Calculated properties

r2SCAN meta-GGA run on tetragonal Al4RhCaSi2 (No. 123) finished: conventional cell volume = 142.2 Å³, number of formula units Z = 1, volume per atom = 17.78 Å³